With PET-MAD, quasi-harmonic to first order (on a structure that the potential relaxed and DFT didn't), we obtain for BaTa2O6 (space group Fm-3m) a mean linear thermal expansion from 300 to 1000 K by a learned potential of 7.1 10⁻⁶/K, a thermal expansion along a at 300 K by a learned potential of 6.3 10⁻⁶/K, a thermal expansion along b at 300 K by a learned potential of 6.3 10⁻⁶/K and a thermal expansion along c at 300 K by a learned potential of 6.3 10⁻⁶/K.